Calculated properties

crystal; symmetry; method; energy above the hull (EAH) [meV per atom]; atomisation energy per atom [eV/atom]; D(EF) [per eV per atom]; bare linear specific-heat coefficient γb [mJ/(mol K²)]; ρ_calc [g/cc]
Mg1 S1 Sc2; R-3m; r2SCAN; 37; 4.22; 0.70; 6.60; 2.82